Computed values

compound & symmetry & system & functional & remark & result \\
\hline
Cu$_4$PdTa & F$\bar{4}$3m, #216 & - & r²SCAN & - & energy above hull 21 meV/atom; cohesive energy 4.71 eV/atom; states at Fermi level 0.65 per eV per atom; unenhanced Sommerfeld coefficient 9.18 mJ/(mol K²); density 11.72 g/cm³; formation energy with spin-orbit coupling -0.103 eV/atom \\
Ag7Te2S2 & C2/m & - & r²SCAN & - & energy above hull 95 meV/atom; cohesive energy 2.79 eV/atom; states at Fermi level 0.41 per eV per atom; unenhanced Sommerfeld coefficient 10.7 mJ/(mol K²); density 7.03 g/cm³; formation energy with spin-orbit coupling -0.013 eV/atom \\
GaZnLa$_3$ & Cmcm, #63 & - & r²SCAN & - & energy above hull 40 meV/atom; cohesive energy 3.61 eV/atom; states at Fermi level 0.69 per eV per atom; unenhanced Sommerfeld coefficient 8.15 mJ/(mol K²); density 6.34 g/cm³ \\
In$_6$Pd$_5$ & Immm, #71 & - & r²SCAN & - & energy above hull 22 meV/atom; cohesive energy 3.72 eV/atom; states at Fermi level 0.29 per eV per atom; unenhanced Sommerfeld coefficient 7.6 mJ/(mol K²); density 9.93 g/cm³ \\
Al$_3$Cu$_2$ & P$\bar{3}$m1, #164 & - & PBEsol & - & lowest optical phonon at the zone centre (negative if imaginary) 124.3 cm⁻¹; mean linear thermal expansion coefficient at 300 K 14.70 10⁻⁶/K; thermal expansion coefficient across the c axis at 300 K 16.36 10⁻⁶/K; thermal expansion coefficient along the c axis at 300 K 11.37 10⁻⁶/K; mean Grüneisen parameter at 300 K 1.892; heat capacity at constant pressure at 300 K 116.70 J/(mol K) \\
Mg$_6$ScLa & P4/mmm, #123 & - & r²SCAN & - & energy above hull 24 meV/atom; cohesive energy 2.35 eV/atom; states at Fermi level 0.51 per eV per atom; unenhanced Sommerfeld coefficient 9.68 mJ/(mol K²); density 2.79 g/cm³ \\
CrNb$_3$P$_6$O$_{24}$ & R3, #146 & - & r2SCAN+U & - & vibrational entropy (50 K) 37 J/(mol K); vibrational entropy (100 K) 133 J/(mol K); vibrational entropy (200 K) 343 J/(mol K); vibrational entropy (298 K) 534 J/(mol K); vibrational entropy (600 K) 983 J/(mol K); vibrational entropy (1000 K) 1374 J/(mol K) \\
Fe$_4$MgY & F$\bar{4}$3m, #216 & - & r²SCAN & - & energy above hull 108 meV/atom; cohesive energy 4.01 eV/atom; states at Fermi level 0.57 per eV per atom; unenhanced Sommerfeld coefficient 8.04 mJ/(mol K²); density 5.95 g/cm³ \\
Hf2Te & C2/m & - & r²SCAN & - & energy above hull 18 meV/atom; cohesive energy 5.56 eV/atom; states at Fermi level 0.59 per eV per atom; unenhanced Sommerfeld coefficient 4.20 mJ/(mol K²); density 11.15 g/cm³; formation energy with spin-orbit coupling -0.559 eV/atom \\
AlAg$_2$Ti(110) surface & P4/mmm, #123 & d$_{slab}$ = 4.2 Å & PBEsol+DMFT & - & electronic heat capacity coefficient γ 21.716 mJ/(mol K²) \\
TaBS & P-3m1 & - & r2SCAN+rVV10 & - & energy above hull 17 meV/atom; cohesive energy 6.95 eV/atom; states at Fermi level 0.16 per eV per atom; unenhanced Sommerfeld coefficient 1.11 mJ/(mol K²); density 8.83 g/cm³; formation energy with spin-orbit coupling -1.033 eV/atom \\
A15 PtMo$_3$ & Pm$\bar{3}$n, #223 & - & PBEsol+DMFT & - & electronic heat capacity coefficient γ 10.768 mJ/(mol K²) \\
amorphous Al69Ti31 oxide & - & - & r2SCAN+rVV10 & a learned potential made the glass & vibrational entropy at 300 K 1.70 k_B per atom; zero-point energy 86.0 meV/atom \\
Sc$_5$CsS$_8$ & C2/m, #12 & - & r²SCAN & - & isochoric heat capacity (50 K) 67 J/(mol K); isochoric heat capacity (100 K) 174 J/(mol K); isochoric heat capacity (200 K) 281 J/(mol K); isochoric heat capacity (298 K) 315 J/(mol K); isochoric heat capacity (600 K) 340 J/(mol K); isochoric heat capacity (1000 K) 346 J/(mol K) \\
IrRh$_{14}$Mg & P4/mmm, #123 & - & r²SCAN & - & energy above hull 17 meV/atom; cohesive energy 5.38 eV/atom; states at Fermi level 1.06 per eV per atom; unenhanced Sommerfeld coefficient 39.8 mJ/(mol K²); density 12.43 g/cm³; formation energy with spin-orbit coupling -0.075 eV/atom \\
RuLi$_2$F$_6$ & P4$_2$/mnm, #136 & - & r²SCAN & - & isochoric heat capacity (50 K) 25.2 J/(mol K); isochoric heat capacity (100 K) 76.5 J/(mol K); isochoric heat capacity (200 K) 147.6 J/(mol K); isochoric heat capacity (298 K) 180.9 J/(mol K); isochoric heat capacity (600 K) 211.5 J/(mol K); isochoric heat capacity (1000 K) 219.6 J/(mol K) \\